Ca3Cu3Zn [C2/m] was studied in r²SCAN, where its elastic constant C44 equals 20.6 GPa, its elastic constant C55 equals 22.3 GPa, its elastic constant C66 equals 25.7 GPa, its elastic constant C15 equals -1.9 GPa, its elastic constant C25 equals 3.7 GPa and its elastic constant C35 equals 1.4 GPa.